Calculated properties

When C<sub>7</sub>H<sub>9</sub>NO<sub>3</sub> in P2<sub>1</sub>2<sub>1</sub>2<sub>1</sub> is calculated with r2SCAN+rVV10, the computed bandgap energy is 2.70 eV.
We ran HSE06 on a statistically disordered mixed crystal of Al<sub>0.25</sub>Fe<sub>0.75</sub>BO<sub>3</sub> in R-3c and found that its computed bandgap energy is 3.74 eV.